Simulation summary

According to r2SCAN + SOC, FHgK in P4/nmm has a spin-splitting energy ΔE (VB) of 0.00 meV, a k-linear spin-splitting coefficient of the valence band of 0.00 eV Å, a CB spin splitting of 0.00 meV and a coefficient α of the linear-in-k spin splitting in the conduction band of 0.00 eV Å.

According to r2SCAN + SOC, BaC$_{2}$O$_{6}$Zn in R$\bar{3}$ has a spin-splitting energy ΔE (VB) of 0.00 meV, a k-linear spin-splitting coefficient of the valence band of 0.00 eV Å, a CB spin splitting of 0.00 meV and a coefficient α of the linear-in-k spin splitting in the conduction band of 0.00 eV Å.